Computed values

r2SCAN meta-GGA gives tetragonal Y2TiIr4P3 (P-4m2) a mean imaginary part of the interband dielectric function from 800 to 2500 nm of 19. r2SCAN meta-GGA gives tetragonal La2Ni4AuP3 (P-4m2) a mean imaginary part of the interband dielectric function from 800 to 2500 nm of 25. r2SCAN meta-GGA gives LaRuAsF (P4/nmm) a mean imaginary part of the interband dielectric function from 800 to 2500 nm of 6.5. r2SCAN+U predicts that tetragonal SrBiMn2O6 (I4mm) has a mean imaginary part of the interband dielectric function from 800 to 2500 nm of 3.1. r2SCAN meta-GGA gives orthorhombic YSc5Zn6 (Immm) a mean imaginary part of the interband dielectric function from 800 to 2500 nm of 12. r2SCAN meta-GGA predicts that NdZnSn (P63/mmc) has a mean imaginary part of the interband dielectric function from 800 to 2500 nm of 21. r2SCAN meta-GGA predicts that tetragonal V2FeRu (P4/mmm) has a mean imaginary part of the interband dielectric function from 800 to 2500 nm of 50. r2SCAN meta-GGA gives rhombohedral Ir3Ga4 (R-3m) a mean imaginary part of the interband dielectric function from 800 to 2500 nm of 28. r2SCAN meta-GGA gives monoclinic TaB3 (C2/m) a mean imaginary part of the interband dielectric function from 800 to 2500 nm of 39. r2SCAN meta-GGA predicts that orthorhombic V4WRu (Cmmm) has a mean imaginary part of the interband dielectric function from 800 to 2500 nm of 47. r2SCAN meta-GGA predicts that tetragonal Rh2MnSi (P4/mmm) has a mean imaginary part of the interband dielectric function from 800 to 2500 nm of 29. r2SCAN meta-GGA predicts that SrCaAu2 (P4/mmm) has a mean imaginary part of the interband dielectric function from 800 to 2500 nm of 6.7. r2SCAN meta-GGA gives ThPtAl4Ge2 (R-3m) a mean imaginary part of the interband dielectric function from 800 to 2500 nm of 20. r2SCAN meta-GGA gives monoclinic Hf4S (P2/c) a mean imaginary part of the interband dielectric function from 800 to 2500 nm of 26. r2SCAN meta-GGA gives tetragonal BaNb2As2 (I4/mmm) a mean imaginary part of the interband dielectric function from 800 to 2500 nm of 10. r2SCAN meta-GGA predicts that orthorhombic ZrCoSi3 (Cmmm) has a mean imaginary part of the interband dielectric function from 800 to 2500 nm of 25. r2SCAN meta-GGA gives tetragonal Sr2PdGa3Al4 (P-4m2) a mean imaginary part of the interband dielectric function from 800 to 2500 nm of 28. r2SCAN meta-GGA gives hexagonal La3CuAl3Ge2 (P-62m) a mean imaginary part of the interband dielectric function from 800 to 2500 nm of 28. r2SCAN meta-GGA gives tetragonal Hf2Ru5SiB2 (P4/mbm) a mean imaginary part of the interband dielectric function from 800 to 2500 nm of 20. r2SCAN meta-GGA gives tetragonal HfCuP2 (P4/nmm) a mean imaginary part of the interband dielectric function from 800 to 2500 nm of 17. r2SCAN meta-GGA predicts that tetragonal W2CoRh (P4/mmm) has a mean imaginary part of the interband dielectric function from 800 to 2500 nm of 35. r2SCAN meta-GGA gives monoclinic Rh3PtGe4 (Pm) a mean imaginary part of the interband dielectric function from 800 to 2500 nm of 12. r2SCAN meta-GGA gives tetragonal Ba2MgGa3Sn4 (P-4m2) a mean imaginary part of the interband dielectric function from 800 to 2500 nm of 22. r2SCAN meta-GGA gives monoclinic CuAu8Zn2 (C2/m) a mean imaginary part of the interband dielectric function from 800 to 2500 nm of 30. r2SCAN meta-GGA gives tetragonal NbRh4Pt4 (I4/mmm) a mean imaginary part of the interband dielectric function from 800 to 2500 nm of 66. r2SCAN meta-GGA predicts that hexagonal HfPdCuAl (P-6m2) has a mean imaginary part of the interband dielectric function from 800 to 2500 nm of 29. r2SCAN meta-GGA gives orthorhombic Ba2MgPt2 (Ibam) a mean imaginary part of the interband dielectric function from 800 to 2500 nm of 17. r2SCAN meta-GGA predicts that Ba3Co4Si16 (I4/mmm) has a mean imaginary part of the interband dielectric function from 800 to 2500 nm of 47. r2SCAN meta-GGA predicts that orthorhombic SrInGa (Imm2) has a mean imaginary part of the interband dielectric function from 800 to 2500 nm of 28. r2SCAN meta-GGA predicts that tetragonal Ti5NbSn2 (P-4m2) has a mean imaginary part of the interband dielectric function from 800 to 2500 nm of 41. r2SCAN meta-GGA predicts that Hf4Bi2SbAs (P-3m1) has a mean imaginary part of the interband dielectric function from 800 to 2500 nm of 34. r2SCAN meta-GGA predicts that hexagonal Hf6BAs2 (P-62m) has a mean imaginary part of the interband dielectric function from 800 to 2500 nm of 27.